DFT results

Within PBEsol, ErRu2Sn [I4/mmm] is found to have a cell volume of 135.7 Å³ and a number of formula units Z of 2.